According to DFT (r2SCAN), tetragonal SrPd4Sn6 intermetallic in I-42m, #121 has a free-carrier plasma frequency of 3.55 eV, an rms band velocity at the Fermi level of 5.06 ×10⁵ m/s, a product of electrical resistivity ρ and carrier mean free path λ of 21.3 ×10⁻¹⁶ Ω m², a min. plasma freq. of 3.50 eV, a Drude plasma energy (maximum over directions) of 3.66 eV and a ρ_0λ along the best axis of 19.9 ×10⁻¹⁶ Ω m². At the r²SCAN+rVV10 level, SrCaNiZn in R3m shows a free-carrier plasma frequency of 3.90 eV, an rms band velocity at the Fermi level of 5.41 ×10⁵ m/s, a product of electrical resistivity ρ and carrier mean free path λ of 18.7 ×10⁻¹⁶ Ω m², a min. plasma freq. of 3.85 eV, a Drude plasma energy (maximum over directions) of 3.92 eV and a ρ_0λ along the best axis of 18.4 ×10⁻¹⁶ Ω m². At the DFT (r2SCAN) level, triclinic Mg13Au2 intermetallic in P-1, #2 shows a free-carrier plasma frequency of 5.48 eV, an rms band velocity at the Fermi level of 8.34 ×10⁵ m/s, a product of electrical resistivity ρ and carrier mean free path λ of 14.6 ×10⁻¹⁶ Ω m², a min. plasma freq. of 4.80 eV, a Drude plasma energy (maximum over directions) of 6.01 eV and a ρ_0λ along the best axis of 12.4 ×10⁻¹⁶ Ω m². According to DFT (r2SCAN), cubic WCr4Ir intermetallic in F-43m, #216 has a free-carrier plasma frequency of 3.70 eV, an rms band velocity at the Fermi level of 2.56 ×10⁵ m/s and a product of electrical resistivity ρ and carrier mean free path λ of 10.2 ×10⁻¹⁶ Ω m². At the DFT (r2SCAN) level, CuFeCrS4 in P4122 shows a free-carrier plasma frequency of 0.33 eV, an rms band velocity at the Fermi level of 1.00 ×10⁵ m/s, a product of electrical resistivity ρ and carrier mean free path λ of 505 ×10⁻¹⁶ Ω m², a min. plasma freq. of 0.33 eV, a Drude plasma energy (maximum over directions) of 0.34 eV and a ρ_0λ along the best axis of 482 ×10⁻¹⁶ Ω m². At the DFT (r2SCAN) level, SrMgRh in P4/nmm shows a free-carrier plasma frequency of 3.88 eV, an rms band velocity at the Fermi level of 4.65 ×10⁵ m/s, a product of electrical resistivity ρ and carrier mean free path λ of 18.1 ×10⁻¹⁶ Ω m², a min. plasma freq. of 3.03 eV, a Drude plasma energy (maximum over directions) of 4.24 eV and a ρ_0λ along the best axis of 15.9 ×10⁻¹⁶ Ω m². At the DFT (r2SCAN) level, tetragonal LaPd2Al9 intermetallic in I41/amd, #141 shows a free-carrier plasma frequency of 3.68 eV, an rms band velocity at the Fermi level of 5.03 ×10⁵ m/s, a product of electrical resistivity ρ and carrier mean free path λ of 20.0 ×10⁻¹⁶ Ω m², a min. plasma freq. of 3.10 eV, a Drude plasma energy (maximum over directions) of 4.62 eV and a ρ_0λ along the best axis of 14.4 ×10⁻¹⁶ Ω m². At the DFT (r2SCAN) level, orthorhombic Mn3Ir intermetallic in Pmmn, #59 shows a free-carrier plasma frequency of 3.45 eV, an rms band velocity at the Fermi level of 3.42 ×10⁵ m/s, a product of electrical resistivity ρ and carrier mean free path λ of 15.6 ×10⁻¹⁶ Ω m², a min. plasma freq. of 3.16 eV, a Drude plasma energy (maximum over directions) of 3.63 eV and a ρ_0λ along the best axis of 14.4 ×10⁻¹⁶ Ω m². At the DFT (r2SCAN) level, orthorhombic Sc3RhGa5 intermetallic in Amm2, #38 shows a free-carrier plasma frequency of 2.66 eV, an rms band velocity at the Fermi level of 3.64 ×10⁵ m/s, a product of electrical resistivity ρ and carrier mean free path λ of 26.9 ×10⁻¹⁶ Ω m², a min. plasma freq. of 1.95 eV, a Drude plasma energy (maximum over directions) of 3.53 eV and a ρ_0λ along the best axis of 16.9 ×10⁻¹⁶ Ω m². At the DFT (r2SCAN) level, orthorhombic Ba2CaZn3 intermetallic in Cmmm, #65 shows a free-carrier plasma frequency of 3.08 eV, an rms band velocity at the Fermi level of 3.98 ×10⁵ m/s, a product of electrical resistivity ρ and carrier mean free path λ of 21.9 ×10⁻¹⁶ Ω m², a min. plasma freq. of 2.79 eV, a Drude plasma energy (maximum over directions) of 3.27 eV and a ρ_0λ along the best axis of 18.9 ×10⁻¹⁶ Ω m². At the DFT (r2SCAN) level, cubic ScZrPdAu intermetallic in F-43m, #216 shows a free-carrier plasma frequency of 5.01 eV, an rms band velocity at the Fermi level of 4.50 ×10⁵ m/s and a product of electrical resistivity ρ and carrier mean free path λ of 9.12 ×10⁻¹⁶ Ω m². According to DFT (r2SCAN), monoclinic lutetium beryllium silicide Lu3Be2Si4 in C2/m, #12 has a free-carrier plasma frequency of 4.14 eV, an rms band velocity at the Fermi level of 6.82 ×10⁵ m/s, a product of electrical resistivity ρ and carrier mean free path λ of 20.5 ×10⁻¹⁶ Ω m², a min. plasma freq. of 3.57 eV, a Drude plasma energy (maximum over directions) of 4.44 eV and a ρ_0λ along the best axis of 18.3 ×10⁻¹⁶ Ω m². According to DFT (r2SCAN), orthorhombic BaAgAuGa2 intermetallic in Imm2, #44 has a free-carrier plasma frequency of 4.35 eV, an rms band velocity at the Fermi level of 7.04 ×10⁵ m/s, a product of electrical resistivity ρ and carrier mean free path λ of 19.8 ×10⁻¹⁶ Ω m², a min. plasma freq. of 4.14 eV, a Drude plasma energy (maximum over directions) of 4.68 eV and a ρ_0λ along the best axis of 16.7 ×10⁻¹⁶ Ω m². According to DFT (r2SCAN), hexagonal strontium silver aluminum germanide Sr3AgAl3Ge2 in P-62m, #189 has a free-carrier plasma frequency of 2.72 eV, an rms band velocity at the Fermi level of 5.80 ×10⁵ m/s, a product of electrical resistivity ρ and carrier mean free path λ of 39.9 ×10⁻¹⁶ Ω m², a min. plasma freq. of 2.60 eV, a Drude plasma energy (maximum over directions) of 2.96 eV and a ρ_0λ along the best axis of 31.1 ×10⁻¹⁶ Ω m². At the DFT (r2SCAN) level, rhombohedral Ca2Mg2Zn intermetallic in R-3m, #166 shows a free-carrier plasma frequency of 4.93 eV, an rms band velocity at the Fermi level of 6.31 ×10⁵ m/s, a product of electrical resistivity ρ and carrier mean free path λ of 14.0 ×10⁻¹⁶ Ω m², a min. plasma freq. of 4.13 eV, a Drude plasma energy (maximum over directions) of 6.24 eV and a ρ_0λ along the best axis of 8.72 ×10⁻¹⁶ Ω m². At the DFT (r2SCAN) level, orthorhombic manganese nickel germanide Mn3Ni4Ge4 in Immm, #71 shows a free-carrier plasma frequency of 3.69 eV, an rms band velocity at the Fermi level of 4.07 ×10⁵ m/s, a product of electrical resistivity ρ and carrier mean free path λ of 17.7 ×10⁻¹⁶ Ω m², a min. plasma freq. of 3.25 eV, a Drude plasma energy (maximum over directions) of 4.19 eV and a ρ_0λ along the best axis of 15.1 ×10⁻¹⁶ Ω m². According to r²SCAN+rVV10, tetragonal calcium gold bismuth oxide Ca4AuBiO in I4mm, #107 has a free-carrier plasma frequency of 2.21 eV, an rms band velocity at the Fermi level of 4.52 ×10⁵ m/s, a product of electrical resistivity ρ and carrier mean free path λ of 47.8 ×10⁻¹⁶ Ω m², a min. plasma freq. of 2.12 eV, a Drude plasma energy (maximum over directions) of 2.26 eV and a ρ_0λ along the best axis of 43.7 ×10⁻¹⁶ Ω m². At the DFT (r2SCAN) level, SrAu7In2Si2 in C2/m shows a free-carrier plasma frequency of 4.37 eV, an rms band velocity at the Fermi level of 6.57 ×10⁵ m/s, a product of electrical resistivity ρ and carrier mean free path λ of 18.3 ×10⁻¹⁶ Ω m², a min. plasma freq. of 3.47 eV, a Drude plasma energy (maximum over directions) of 5.26 eV and a ρ_0λ along the best axis of 13.5 ×10⁻¹⁶ Ω m². At the DFT (r2SCAN) level, hexagonal Y3IrAg2In3 intermetallic in P-62m, #189 shows a free-carrier plasma frequency of 3.41 eV, an rms band velocity at the Fermi level of 3.88 ×10⁵ m/s, a product of electrical resistivity ρ and carrier mean free path λ of 18.0 ×10⁻¹⁶ Ω m², a min. plasma freq. of 2.63 eV, a Drude plasma energy (maximum over directions) of 4.59 eV and a ρ_0λ along the best axis of 9.55 ×10⁻¹⁶ Ω m². According to DFT (r2SCAN), LaYMg14 in Amm2 has a free-carrier plasma frequency of 3.71 eV, an rms band velocity at the Fermi level of 4.91 ×10⁵ m/s, a product of electrical resistivity ρ and carrier mean free path λ of 19.9 ×10⁻¹⁶ Ω m², a min. plasma freq. of 2.75 eV, a Drude plasma energy (maximum over directions) of 4.55 eV and a ρ_0λ along the best axis of 14.3 ×10⁻¹⁶ Ω m². According to DFT (r2SCAN), tetragonal Sc5CuAu4 intermetallic in P4/mmm, #123 has a free-carrier plasma frequency of 5.15 eV, an rms band velocity at the Fermi level of 5.73 ×10⁵ m/s, a product of electrical resistivity ρ and carrier mean free path λ of 11.0 ×10⁻¹⁶ Ω m², a min. plasma freq. of 4.23 eV, a Drude plasma energy (maximum over directions) of 5.55 eV and a ρ_0λ along the best axis of 9.55 ×10⁻¹⁶ Ω m². At the DFT (r2SCAN) level, orthorhombic YMoFe11 intermetallic in Imm2, #44 shows a free-carrier plasma frequency of 2.34 eV, an rms band velocity at the Fermi level of 2.08 ×10⁵ m/s, a product of electrical resistivity ρ and carrier mean free path λ of 20.5 ×10⁻¹⁶ Ω m², a min. plasma freq. of 2.13 eV, a Drude plasma energy (maximum over directions) of 2.53 eV and a ρ_0λ along the best axis of 18.5 ×10⁻¹⁶ Ω m². At the DFT (r2SCAN) level, Ba3Pd3In in Cmcm shows a free-carrier plasma frequency of 2.17 eV, an rms band velocity at the Fermi level of 2.65 ×10⁵ m/s, a product of electrical resistivity ρ and carrier mean free path λ of 31.4 ×10⁻¹⁶ Ω m², a min. plasma freq. of 1.62 eV, a Drude plasma energy (maximum over directions) of 2.75 eV and a ρ_0λ along the best axis of 22.5 ×10⁻¹⁶ Ω m². At the r²SCAN+rVV10 level, monoclinic ZrTeS in Pm, #6 shows a free-carrier plasma frequency of 2.91 eV, an rms band velocity at the Fermi level of 3.98 ×10⁵ m/s, a product of electrical resistivity ρ and carrier mean free path λ of 27.4 ×10⁻¹⁶ Ω m², a min. plasma freq. of 0.68 eV, a Drude plasma energy (maximum over directions) of 4.31 eV and a ρ_0λ along the best axis of 14.3 ×10⁻¹⁶ Ω m². At the DFT (r2SCAN) level, monoclinic Rh2Zn3Ga2 intermetallic in C2/m, #12 shows a free-carrier plasma frequency of 4.36 eV, an rms band velocity at the Fermi level of 6.28 ×10⁵ m/s, a product of electrical resistivity ρ and carrier mean free path λ of 16.8 ×10⁻¹⁶ Ω m², a min. plasma freq. of 3.28 eV, a Drude plasma energy (maximum over directions) of 5.15 eV and a ρ_0λ along the best axis of 12.2 ×10⁻¹⁶ Ω m². According to r²SCAN+rVV10, monoclinic calcium yttrium telluride Ca5YTe6 in C2/m, #12 has a free-carrier plasma frequency of 2.55 eV, an rms band velocity at the Fermi level of 5.72 ×10⁵ m/s, a product of electrical resistivity ρ and carrier mean free path λ of 44.1 ×10⁻¹⁶ Ω m², a min. plasma freq. of 2.44 eV, a Drude plasma energy (maximum over directions) of 2.68 eV and a ρ_0λ along the best axis of 39.9 ×10⁻¹⁶ Ω m².